Calculated properties

At the r²SCAN level, BaCaMg17 (space group R3m) shows an electrons per atom (filled shells, Ba 5p) of 6.0 and a band centre from the Fermi level (filled shells, Ba 5p) of -13.69 eV.

According to r²SCAN, CsPd2F5 (space group Imma) has an electrons per atom (filled shells, Cs 5p) of 6.0, a band centre from the valence band top (filled shells, Cs 5p) of -7.13 eV, an electrons per atom (filled shells, Pd 4d) of 8.4, a band centre from the valence band top (filled shells, Pd 4d) of -2.34 eV, an electrons per atom (filled shells, F 2p) of 5.6 and a band centre from the valence band top (filled shells, F 2p) of -4.84 eV.

According to r2SCAN+rVV10, Ba3InN (space group C2/m) has an electrons per atom (filled shells, Ba 5p) of 5.9, a band centre from the Fermi level (filled shells, Ba 5p) of -13.61 eV, an electrons per atom (filled shells, In 5s) of 1.7, a band centre from the Fermi level (filled shells, In 5s) of -4.83 eV, an electrons per atom (filled shells, In 5p) of 2.9 and a band centre from the Fermi level (filled shells, In 5p) of -0.65 eV.

According to r²SCAN, ZrCrPt6 (space group P4/mmm) has an electrons per atom (filled shells, Zr 4d) of 2.9, a band centre from the Fermi level (filled shells, Zr 4d) of -3.76 eV, an electrons per atom (filled shells, Cr 3d) of 4.9, a band centre from the Fermi level (filled shells, Cr 3d) of -1.80 eV, an electrons per atom (filled shells, Pt 5d) of 8.9 and a band centre from the Fermi level (filled shells, Pt 5d) of -3.57 eV.

According to r²SCAN, TlAc2InO6 (space group P21/c) has an electrons per atom (filled shells, In 5p) of 0.7, a band centre from the valence band top (filled shells, In 5p) of -2.72 eV, an electrons per atom (filled shells, Ac 6d) of 1.1, a band centre from the valence band top (filled shells, Ac 6d) of -2.30 eV, an electrons per atom (filled shells, Ac 5f) of 0.4 and a band centre from the valence band top (filled shells, Ac 5f) of -2.04 eV.

At the r2SCAN+rVV10 level, niobium disulphide (NbS2) (space group R-3m) shows an electrons per atom (filled shells, Nb 4d) of 4.0, an electrons per atom (filled shells, S 3p) of 4.4 and a band centre from the Fermi level (filled shells, S 3p) of -3.73 eV.

According to r2SCAN+rVV10, AuGeTe (space group P1) has an electrons per atom (filled shells, Au 5d) of 9.6, a band centre from the Fermi level (filled shells, Au 5d) of -4.80 eV, an electrons per atom (filled shells, Ge 4s) of 1.6, a band centre from the Fermi level (filled shells, Ge 4s) of -9.01 eV, an electrons per atom (filled shells, Ge 4p) of 2.5 and an electrons per atom (filled shells, Te 5s) of 1.8.

According to r²SCAN, Li2Ag4P6O18·2H2O (space group P-1) has an electrons per atom (filled shells, Ag 4d) of 9.9, a band centre from the valence band top (filled shells, Ag 4d) of -1.25 eV, an electrons per atom (filled shells, H 1s) of 0.3, a band centre from the valence band top (filled shells, H 1s) of -7.80 eV, an electrons per atom (filled shells, P 3p) of 1.1 and a band centre from the valence band top (filled shells, P 3p) of -6.61 eV.

At the r²SCAN level, langasite-type Ba3Zn3(TeO6)(PO4)2 shows an electrons per atom (filled shells, Ba 5p) of 5.9, a band centre from the valence band top (filled shells, Ba 5p) of -10.63 eV, an electrons per atom (filled shells, Zn 3d) of 9.9, a band centre from the valence band top (filled shells, Zn 3d) of -4.17 eV, an electrons per atom (filled shells, P 3p) of 1.1 and a band centre from the valence band top (filled shells, P 3p) of -5.43 eV.

According to r²SCAN, ZrPtIn2 (space group Cmcm) has an electrons per atom (filled shells, In 5p) of 2.3 and a band centre from the Fermi level (filled shells, In 5p) of -3.68 eV.

According to r²SCAN, SiO2 (space group Pmmn) has an electrons per atom (filled shells, Si 3p) of 0.9, a band centre from the valence band top (filled shells, Si 3p) of -4.78 eV, an electrons per atom (filled shells, O 2p) of 5.2 and a band centre from the valence band top (filled shells, O 2p) of -2.89 eV.

According to r2SCAN+U+rVV10, CuN4H12I4 (space group C2/m) has an electrons per atom (filled shells, I 5p) of 5.3 and a band centre from the valence band top (filled shells, I 5p) of -1.36 eV.

At the r²SCAN level, HfOsSi (space group P-62m) shows an electrons per atom (filled shells, Hf 5d) of 3.1, a band centre from the Fermi level (filled shells, Hf 5d) of -3.26 eV, an electrons per atom (filled shells, Os 5d) of 7.1, a band centre from the Fermi level (filled shells, Os 5d) of -3.11 eV, an electrons per atom (filled shells, Si 3p) of 2.9 and a band centre from the Fermi level (filled shells, Si 3p) of -4.30 eV.

At the r²SCAN level, ThMgIr2H6 (space group R-3m) shows an electrons per atom (filled shells, H 1s) of 1.2 and a band centre from the valence band top (filled shells, H 1s) of -6.02 eV.

According to r²SCAN, La2Pd5Si (space group I4mm) has an electrons per atom (filled shells, Si 3p) of 3.0 and a band centre from the Fermi level (filled shells, Si 3p) of -3.19 eV.

At the r²SCAN level, Cu10Sb3 (space group P63/m) shows an electrons per atom (filled shells, Cu 3d) of 9.8, a band centre from the Fermi level (filled shells, Cu 3d) of -3.41 eV, an electrons per atom (filled shells, Sb 5s) of 1.7, a band centre from the Fermi level (filled shells, Sb 5s) of -10.27 eV, an electrons per atom (filled shells, Sb 5p) of 4.0 and a band centre from the Fermi level (filled shells, Sb 5p) of -4.48 eV.

At the r²SCAN level, La4Au3O4Cl (space group Amm2) shows an electrons per atom (filled shells, O 2p) of 4.7, a band centre from the valence band top (filled shells, O 2p) of -3.12 eV, an electrons per atom (filled shells, Cl 3p) of 5.5 and a band centre from the valence band top (filled shells, Cl 3p) of -3.64 eV.

According to r²SCAN, HfNiGe2 (space group P4/nmm) has an electrons per atom (filled shells, Hf 5d) of 3.2, a band centre from the Fermi level (filled shells, Hf 5d) of -2.89 eV, an electrons per atom (filled shells, Ni 3d) of 8.9, a band centre from the Fermi level (filled shells, Ni 3d) of -2.27 eV, an electrons per atom (filled shells, Ge 4s) of 1.4 and a band centre from the Fermi level (filled shells, Ge 4s) of -9.06 eV.

According to r²SCAN, Sc3ZrCu4 (space group P4/mmm) has an electrons per atom (filled shells, Sc 3d) of 1.9, a band centre from the Fermi level (filled shells, Sc 3d) of -1.94 eV, an electrons per atom (filled shells, Zr 4d) of 3.3, a band centre from the Fermi level (filled shells, Zr 4d) of -1.96 eV, an electrons per atom (filled shells, Cu 3d) of 9.7 and a band centre from the Fermi level (filled shells, Cu 3d) of -3.38 eV.

At the r2SCAN+rVV10 level, V2MoTe6 (space group C2/m) shows an electrons per atom (filled shells, V 3d) of 3.9, a band centre from the Fermi level (filled shells, V 3d) of -1.69 eV, an electrons per atom (filled shells, Mo 4d) of 5.4, a band centre from the Fermi level (filled shells, Mo 4d) of -2.47 eV, an electrons per atom (filled shells, Te 5s) of 1.8 and a band centre from the Fermi level (filled shells, Te 5s) of -11.29 eV.

According to r²SCAN, Cu8Si (space group I4/mmm) has an electrons per atom (filled shells, Cu 3d) of 9.8, a band centre from the Fermi level (filled shells, Cu 3d) of -3.30 eV, an electrons per atom (filled shells, Si 3p) of 3.4 and a band centre from the Fermi level (filled shells, Si 3p) of -4.63 eV.

At the r²SCAN level, VAuGa (space group C2/m) shows an electrons per atom (filled shells, Ga 4p) of 2.4 and a band centre from the Fermi level (filled shells, Ga 4p) of -3.85 eV.

At the r²SCAN level, Zr4Ru7Ge6 (space group Im-3m) shows an electrons per atom (filled shells, Zr 4d) of 2.9, a band centre from the Fermi level (filled shells, Zr 4d) of -2.86 eV, an electrons per atom (filled shells, Ru 4d) of 7.4, a band centre from the Fermi level (filled shells, Ru 4d) of -2.59 eV, an electrons per atom (filled shells, Ge 4s) of 1.3 and a band centre from the Fermi level (filled shells, Ge 4s) of -9.38 eV.

At the r²SCAN level, W2CoNi6 (space group C2/m) shows an electrons per atom (filled shells, W 5d) of 5.1, a band centre from the Fermi level (filled shells, W 5d) of -3.71 eV, an electrons per atom (filled shells, Co 3d) of 7.9, a band centre from the Fermi level (filled shells, Co 3d) of -2.49 eV, an electrons per atom (filled shells, Ni 3d) of 8.8 and a band centre from the Fermi level (filled shells, Ni 3d) of -2.31 eV.